Calculated properties

r²SCAN+rVV10 gives CuZr2Te4 (Fd-3m) a bulk modulus of 66 GPa.